DFT results

- SrFeCr2O8 (space group P-3m1, No. 164), ε = +2% along [11-20], all other strain components zero: PBEsol+DMFT largest lasting moment of a d shell in the paramagnet 4.595 μB, largest instantaneous moment of a d shell 4.642 μB
- cubic Laves phase ZrFe2: r2SCAN strongest Raman line 205 cm-1
- amorphous Si55Li33Y12 oxide: r2SCAN+rVV10 (remark: a learned potential made the glass) electronic dielectric constant 2.54, static dielectric constant 7.34
- SrCaYBiO6 (space group P-1, No. 2), (010) surface plane, O-terminated, with O and SrO beneath, from the bulk band edges: HSE06 surface ionization energy 7.34 eV
- CrF2 (space group P21/c, No. 14): HSE06 calculated band gap 3.73 eV
- Ti2Nb4N3Cl6 (space group C2/m): r2SCAN+D4 calculated band gap 0.00 eV
- Pb3Cd2S3Te2 (space group R3m): HSE06 energy of formation -0.48 eV/atom
- TiNbAl2 (space group P4/mmm, No. 123), superlattice, 2/2 stacking: PBEsol density of states within about 0.4 eV of the Fermi level 0.684 states/eV per atom, Young's modulus (Hill average) 174.5 GPa, elastic constant C11 272.1 GPa, elastic constant C12 49.56 GPa, elastic constant C13 93.66 GPa, elastic constant C33 211.3 GPa
- Sn3S2Se2Te2 (space group P3m1): HSE06 density of states within about 0.2 eV of the Fermi level 0.148 states/eV per atom
- AgAlSnSe4 (space group I-4, No. 82), at T = 300 K: r2SCAN+rVV10 lattice thermal conductivity within one 100 nm grain (a) 1.1 W/(m K), lattice thermal conductivity within one 100 nm grain (b) 1.1 W/(m K), lattice thermal conductivity within one 100 nm grain (c) 1.4 W/(m K)
- Ruddlesden-Popper Ba3Zr2S7 (space group P42/mnm, No. 136): r2SCAN+rVV10 vibrational free energy (50 K) 30 meV/atom, vibrational free energy (100 K) 25 meV/atom, vibrational free energy (200 K) 3 meV/atom, vibrational free energy (298 K) -30 meV/atom, vibrational free energy (600 K) -173 meV/atom, vibrational free energy (1000 K) -422 meV/atom
- MgCoPt2 (space group P4/mmm, No. 123): r2SCAN cohesive energy with spin-orbit coupling 4.61 eV/atom
- Ag2In2Se3S (space group C2), Se vacancy, site 4c at 0.24 0.24 0.24: DD-RSH-CAM transition level above valence band (+2/0) 0.54 eV, transition level below conduction band (+2/0) 1.00 eV
- Heusler Pd2TiSn (space group Fm-3m, No. 225), (110) surface plane, Pd2TiSn-terminated, with Pd2TiSn beneath: r2SCAN surface energy 1.35 J/m2
- Y4RhTeSe2 (space group P2/m): r2SCAN+rVV10 elastic constant (C44) 52.4 GPa, elastic constant (C55) 37.8 GPa, elastic constant (C66) 40.3 GPa, elastic constant (C15) -11.2 GPa, elastic constant (C25) 17.8 GPa, elastic constant (C35) -2.9 GPa
- Ta3V8Ir (space group R3m, No. 160): r2SCAN absorption of a small sphere in water (400 to 700 nm) 11 μm²/μm³, absorption of a small sphere in water (700 to 1350 nm) 3.0 μm²/μm³